orthorhombic MgPt3O6 (space group Cmmm, no. 65), C at the O position, Wyckoff 8p, x = 0.21, y = 0.37, z = 0, μi fixed by the competing phases the host would decompose into
functional: r2SCAN with HSE06 band edges
remark: further charges may be stable
formation energy with the Fermi level at midgap: 4.81 eV

MgSn2ZnO4 (space group Pm)
functional: rVV10
theoretical widest gap in the density of states around EF: 1.753 eV
theoretical E_gap (HOMO-LUMO): 1.753 eV

normal spinel Mg2TiO4 (space group Fd-3m, no. 227), at 600 kelvin
functional: r2SCAN
median free path ℓ of the phonons that carry heat: 26 nm
median phonon group velocity (heat-carrying modes): 4.9 km s⁻¹
κ-weighted median phonon relaxation time: 5.4 ps

ScMo5 (space group P4/mmm)
functional: HSE06
formation energy from the elements: 0.1 eV atom⁻¹